Simulation summary

Calculations on Ag2LiPdZr8 (I4/mmm, No. 139) (+4.5% shear strain between [100] and [001]) with PET-OMat-S (machine-learned potential) yield a lowest zone-centre optic mode frequency (negative when imaginary) of 57.70 cm-1.
With r2SCAN+rVV10, we obtain for C20H20CoN2O8 (P-1) a shear modulus G of 10.3 GPa, a Young's modulus of elasticity of 27.1 GPa, a Poisson's ratio (μ) of 0.31, a crystallographic density D_x of 1.78 g/cm3, an inverse volume compressibility of 20.4 GPa and a universal anisotropic index of 6.3.
Calculations on BCd2NaO4 (I-42m, No. 121) with DFT-HSE06 yield a mean atomic volume of 12.3 A^3/atom.
With OFR2, we obtain for Co2La (Fd-3m, No. 227) (spins ferromagnetic) a mean density of states in a window of roughly ±0.2 eV centred on E_F of 0.799 states/eV per atom and a maximum site-projected spin moment of 0.778 μ_B.
Calculations on B_N (next to 2 Nb and 4 Ti) in C2N3Nb2Ti3 (I4/mmm, No. 139) (1 in 15) with vdW-DF2 (remark: doubtful: it includes the strain energy of another functional's geometry) yield a substitutional energy of 1.42 eV.
Calculations on a ScAl3 (100) [Pm-3m] contact on AlSb (100) [F-43m] with r2SCAN+rVV10 with HSE06 band edges (remark: this method failed a lab check: a barrier's change between two metals on one substrate) yield a Schottky barrier height for electrons of 1.03 eV and a Schottky barrier height for holes of 0.519 eV.
Calculations on Na4Ce3MnS8 (R-3m) with DFT-r2SCAN yield a mean atomic volume of 23.3 A^3/atom.
Calculations on Pb5S4Se (C2/m) with PET-OMat-S (machine-learned potential) yield a lowest zone-centre optic mode frequency (negative when imaginary) of 29.46 cm-1.
Calculations on the CuGaTe2 (110) [I-42d]/CuAlTe2 (110) [I-42d] interface with r2SCAN+rVV10 yield a valence band lineup (film measured from the substrate) of 0.22 eV.
With DFT-r2SCAN, we obtain for Sr2MgH6 (P-3m1) an electron effective mass of 0.43 m₀.
With DFT-r2SCAN, we obtain for As4Hf2Ni4Zr (Pm, No. 6) a mean Bader effective charge Q_B of Hf of 1.65 e, a mean Bader effective charge Q_B of Zr of 1.60 e, a mean Bader effective charge Q_B of Ni of -0.22 e and a mean Bader effective charge Q_B of As of -1.01 e.
With DFT-r2SCAN, we obtain for NbRhZn (P6_3/mmc, No. 194) a plasma frequency ω_p of 5.72 eV, a r.m.s. Fermi speed of 4.88 ×10⁵ m/s, a λ × ρ_0 of 8.12 ×10⁻¹⁶ Ω m², a minimum plasma frequency of 5.21 eV, an ω_p,max of 6.62 eV and a figure of merit ρλ along the optimal transport axis of 6.75 ×10⁻¹⁶ Ω m².
Calculations on InScTe2 (P6_3/mmc, No. 194) with SCAN yield a mean density of states in a window of roughly ±0.2 eV centred on E_F of 0.151 states/eV per atom.
With DFT-r2SCAN, we obtain for O2RbY (R-3m, No. 166) an enthalpy of formation of -2.96 eV atom⁻¹.
Calculations on Cd3Sb3Tl2 (C2/m, No. 12) with r2SCAN+rVV10 yield a one-dimensional rms displacement of Cd atoms at 0 K of 0.050 Å, a one-dimensional rms displacement of Tl atoms at 0 K of 0.049 Å and a one-dimensional rms displacement of Sb atoms at 0 K of 0.043 Å.
Calculations on Ag4Se4Si (Cm, No. 8) with DFT-r2SCAN yield a bulk modulus of 44 GPa.